Simulation summary

## Fe4Pt4Ni(110) (I4/mmm), 11.4 Å thick film
DFT-HSE06 results
WF: 4.50 eV